First-principles data

wurtzite BeSe (P63mc), holes / HSE06 + SOC / (S²σ/τ)_max at T = 300 K subject to abs(S) ≥ 100 μV/K: 4.6 ×10¹⁰ W/(m K² s)
Rh2MoO6 (P42/mnm), electrons / HSE06 + SOC / (S²σ/τ)_max at T = 300 K subject to abs(S) ≥ 100 μV/K: 3.5 ×10¹⁰ W/(m K² s) / (S²σ/τ)_max at T = 600 K subject to abs(S) ≥ 100 μV/K: 18 ×10¹⁰ W/(m K² s)
pyrite-type MgF2, hole transport / r2SCAN + SOC (remark: The holes are so heavy that they may hop rather than move in bands, which the calculation assumes) / (S²σ/τ)_max at T = 300 K: 21 ×10¹⁰ W/(m K² s) / (S²σ/τ)_max at T = 600 K: 30 ×10¹⁰ W/(m K² s) / (S²σ/τ)_max at T = 900 K: 30 ×10¹⁰ W/(m K² s)
rutile TiO2 (P42/mnm), holes / HSE06 + SOC / (S²σ/τ)_max at T = 300 K: 6.6 ×10¹⁰ W/(m K² s) / (S²σ/τ)_max at T = 600 K: 17 ×10¹⁰ W/(m K² s) / (S²σ/τ)_max at T = 900 K: 31 ×10¹⁰ W/(m K² s)